Simulation summary

- Ce2 Ge5 Ir3 (Ibam): r2SCAN total magnetic moment per atom 0.00 μB/atom
- Fe2 O9 Sr3 Ti1 (P4/mmm): r²SCAN+U site magnetic moment (max.) 3.49 μB, saturation magnetization 0.54 T, absolute spin polarisation at the Fermi level 92 %, energy of the lowest non-ferromagnetic order relative to the ferromagnetic state 6 meV per magnetic atom
- P4 Pd1 Si4 (P1), 300 K: r2SCAN median phonon mean free path for heat conduction 140 nm, κ-weighted median phonon speed 3.8 km s⁻¹, median lifetime of heat-carrying phonons 32 ps
- Ba1 Ge2 In2 Sr1 (P-3m1): r2SCAN CIELAB lightness 70, redness (a*) 3, b* value -2, CIELAB chroma C* 3